DFT results

1. monoclinic Tl2Ga2S3Se in Pm, monoclinic: DFT (r2SCAN) volume of the conventional unit cell 191.8 Å³, number of formula units Z 1
2. orthorhombic LaPdGa4 in Cmcm, orthorhombic: PET-OMat-S (machine-learned potential) volume of the conventional unit cell 476.9 Å³, number of atoms in the cell 24, volume per atom 19.87 Å³